First-principles data

Crystal	Symmetry	System	Functional	Remark	Result	experiment
Ge3Te2Se5 glass	-	-	r2SCAN+rVV10	a learned potential made the glass	phonon entropy Sph (T = 300 K) 5.03 k_B per atom; ZPVE 26.3 meV per atom	-
Nb2Ga3Al4	C2/m	-	r²SCAN	-	energy above the ground-state hull 104 meV per atom; cohesive energy 4.28 eV atom⁻¹; total density of states (TDOS) at EF 0.35 per eV per atom; unrenormalised electronic heat capacity coefficient 7.38 mJ/(mol K²); density 5.80 g cm⁻³	-
NiSb phase	-	-	r²SCAN	-	relative formation volume ΔVf/V_elements -18.7 %; heat of formation -49.2 kJ/mol; E(compound) − E(competing phases) -17.4 kJ/mol; modulus of elasticity 151 GPa; bulk modulus of elasticity 124 GPa; polycrystalline shear modulus 58 GPa	-
ordered Ba0.8Ca0.2Zn	P4/mmm	-	r²SCAN	-	energy above the ground-state hull 52 meV per atom; cohesive energy 1.92 eV atom⁻¹; total density of states (TDOS) at EF 0.73 per eV per atom; unrenormalised electronic heat capacity coefficient 3.42 mJ/(mol K²); density 4.78 g cm⁻³	-
Zn3Ni2Zr	P6/mmm	-	PBEsol+DMFT	-	electronic specific-heat coefficient γ 13.386 mJ/(mol K²)	-
Ca2Pd2Ge	Fdd2	-	r²SCAN	-	energy above the ground-state hull 0.0 meV per atom; cohesive energy 4.07 eV atom⁻¹; total density of states (TDOS) at EF 0.23 per eV per atom; unrenormalised electronic heat capacity coefficient 2.70 mJ/(mol K²); density 5.67 g cm⁻³	-
Al3Ni2	I4/mmm	-	PBEsol+DMFT	-	electronic specific-heat coefficient γ 2.940 mJ/(mol K²)	-
GaIn4Co2Zr4	P2/m	-	r²SCAN	-	energy above the ground-state hull 33 meV per atom; cohesive energy 4.47 eV atom⁻¹; total density of states (TDOS) at EF 0.35 per eV per atom; unrenormalised electronic heat capacity coefficient 9.0 mJ/(mol K²); density 7.76 g cm⁻³	-
In6Rh4Ca	I-42m	-	r²SCAN	-	energy above the ground-state hull 95 meV per atom; cohesive energy 3.93 eV atom⁻¹; total density of states (TDOS) at EF 0.55 per eV per atom; unrenormalised electronic heat capacity coefficient 14.3 mJ/(mol K²); density 8.01 g cm⁻³	-
Nb3HfC4	R-3m	-	r2SCAN, harmonic, at constant volume	-	constant-volume heat capacity at 298 K (r2SCAN, harmonic approximation) 148.8 J/(mol K)	-
Na2Si2O5	P21	-	r2SCAN, harmonic	-	upper bound over lower bound of the lowest forbidden phonon frequency range (DFT-r2SCAN, 1 if there is none) 1.2; phonon zero-point energy computed with the r2SCAN functional 85.1 meV per atom; S_vib(298 K, r2SCAN) 155.7 J/(mol K)	Na2Si2O5 (phase not stated): standard entropy = 164.8 J/(mol K) (298 K)
Al8La3Ca	R3m	-	r²SCAN	-	energy above the ground-state hull 4 meV per atom; cohesive energy 4.04 eV atom⁻¹; total density of states (TDOS) at EF 0.68 per eV per atom; unrenormalised electronic heat capacity coefficient 19.3 mJ/(mol K²); density 4.21 g cm⁻³	-
K2NiF4-type ZrBa2O4	-	-	r²SCAN	-	phonon entropy Sph(50 K) 20.3 J/(mol K); phonon entropy Sph(100 K) 63.7 J/(mol K); phonon entropy Sph(200 K) 140.0 J/(mol K); phonon entropy Sph(298 K) 196.0 J/(mol K); phonon entropy Sph(600 K) 308.0 J/(mol K); phonon entropy Sph(1000 K) 394.8 J/(mol K)	-
Ni2Si	Pmmn	(010)-oriented surface, 7.5 Å slab	PBEsol+DMFT	-	electronic specific-heat coefficient γ 5.433 mJ/(mol K²)	-
Ag8SeS2	C2/m	-	r²SCAN	-	energy above the ground-state hull 85 meV per atom; cohesive energy 2.87 eV atom⁻¹; total density of states (TDOS) at EF 0.14 per eV per atom; unrenormalised electronic heat capacity coefficient 3.7 mJ/(mol K²); density 7.69 g cm⁻³	-
TaH	Cccm	-	r²SCAN	-	lowest zone-center optical phonon frequency (negative if imaginary) 118.6 cm⁻¹; coefficient of linear expansion at 300 K averaged over the three principal axes 5.075 ppm/°C; average Grüneisen parameter at 300 K 1.527; Cp at 300 K 26.34 J/(mol K); S at 298.15 K 38.10 J/(mol K)	-
AuNi	P4/nmm	(101)-oriented surface, 10.4 Å slab	PBEsol+DMFT	-	electronic specific-heat coefficient γ 20.84 mJ/(mol K²)	-
FeSi-type OsSi	P213	-	r2SCAN, quasi-harmonic to first order, at constant pressure, with the electrons' part, if any	-	CP (r²SCAN, T = 300 K) 43.2 J/(mol K)	-
Cu2SrGe2	P4/nmm	-	r²SCAN	-	energy above the ground-state hull 45 meV per atom; cohesive energy 3.83 eV atom⁻¹; total density of states (TDOS) at EF 0.39 per eV per atom; unrenormalised electronic heat capacity coefficient 4.60 mJ/(mol K²); density 6.49 g cm⁻³	-
BiVO5P	P-1	-	r2SCAN+U	-	constant-volume heat capacity at 50 K 24.8 J/(mol K); constant-volume heat capacity at 100 K 60.8 J/(mol K); constant-volume heat capacity at 200 K 111.2 J/(mol K); constant-volume heat capacity at 298 K 140.8 J/(mol K); constant-volume heat capacity at 600 K 177.6 J/(mol K); constant-volume heat capacity at 1000 K 191.2 J/(mol K)	-
TaTi5	P-62m	-	r²SCAN	-	energy above the ground-state hull 73 meV per atom; cohesive energy 5.16 eV atom⁻¹; total density of states (TDOS) at EF 1.36 per eV per atom; unrenormalised electronic heat capacity coefficient 19.20 mJ/(mol K²); density 6.65 g cm⁻³; E_form (SOC) 0.068 eV atom⁻¹	-
Re2Sr2BaO9	R-3m	-	r²SCAN	-	energy above the ground-state hull 34 meV per atom; cohesive energy 5.79 eV atom⁻¹; total density of states (TDOS) at EF 0.34 per eV per atom; unrenormalised electronic heat capacity coefficient 11.2 mJ/(mol K²); density 7.55 g cm⁻³; E_form (SOC) -2.478 eV atom⁻¹	-
Mn3Pt	P63/mmc	-	r²SCAN	-	energy above the ground-state hull 24 meV per atom; cohesive energy 4.30 eV atom⁻¹; total density of states (TDOS) at EF 0.48 per eV per atom; unrenormalised electronic heat capacity coefficient 4.52 mJ/(mol K²); density 10.27 g cm⁻³; E_form (SOC) -0.451 eV atom⁻¹	-
PbS	P63mc	-	r2SCAN+rVV10	-	phonon entropy Sph(50 K) 19.2 J/(mol K); phonon entropy Sph(100 K) 41.6 J/(mol K); phonon entropy Sph(200 K) 71.6 J/(mol K); phonon entropy Sph(298 K) 90.6 J/(mol K); phonon entropy Sph(600 K) 124.8 J/(mol K); phonon entropy Sph(1000 K) 150.2 J/(mol K)	PbS (cubic, Fm-3m): standard entropy = 91.3 J/(mol K) (298 K)
Co2MoMn	P4/mmm	-	PBEsol+DMFT	-	electronic specific-heat coefficient γ 26.192 mJ/(mol K²)	-
HoKP4O12	C2/c	-	r²SCAN	-	constant-volume heat capacity at 50 K 54 J/(mol K); constant-volume heat capacity at 100 K 126 J/(mol K); constant-volume heat capacity at 200 K 225 J/(mol K); constant-volume heat capacity at 298 K 288 J/(mol K); constant-volume heat capacity at 600 K 382 J/(mol K); constant-volume heat capacity at 1000 K 421 J/(mol K)	-
VSe	P-6m2	-	PBEsol+DMFT	-	electronic specific-heat coefficient γ 7.902 mJ/(mol K²)	-
NbTaY5O12	C2	-	PBEsol+DMFT	-	electronic specific-heat coefficient γ 4.18 mJ/(mol K²)	-
MgNi2In	P63/mmc	-	PBEsol+DMFT	-	electronic specific-heat coefficient γ 9.604 mJ/(mol K²)	-
Pb3SnZnNi2	Cm	-	PBEsol+DMFT	-	electronic specific-heat coefficient γ 8.225 mJ/(mol K²)	-
La2Ga2Si	Cmcm	-	PBEsol, harmonic	-	ratio of upper to lower edge frequency of the lowest phonon band gap (PBEsol, 1 if no gap) 1.1; PBEsol zero-point energy 26.8 meV per atom; vibrational entropy at 298 K (PBEsol) 188.5 J/(mol K)	-
Ga2CoMgBa	P4/mmm	-	r²SCAN	-	energy above the ground-state hull 117 meV per atom; cohesive energy 3.08 eV atom⁻¹; total density of states (TDOS) at EF 0.26 per eV per atom; unrenormalised electronic heat capacity coefficient 3.10 mJ/(mol K²); density 5.50 g cm⁻³	-